{"formula": "half-Heusler HfRhAs", "sg": "F-43m", "xc": "LDA+SOC", "calculated electronic band gap [eV]": 0.24}
{"formula": "delafossite copper aluminum oxide", "sg": "R-3m", "case": "(11-20) surface plane, 7.1 Å thick film", "xc": "DFT (PBEsol)", "calculated electronic band gap [eV]": 1.52}
{"formula": "Pt2TiZrSi4", "sg": "C2/m", "case": "SL with (m, n) = (2, 2)", "xc": "hybrid DFT (HSE06)", "calculated electronic band gap [eV]": 0.00}
{"formula": "Mg0.111Zn0.889Se", "sg": "F-43m", "case": "substitutionally disordered alloy", "xc": "hybrid DFT (HSE06)", "calculated electronic band gap [eV]": 2.58}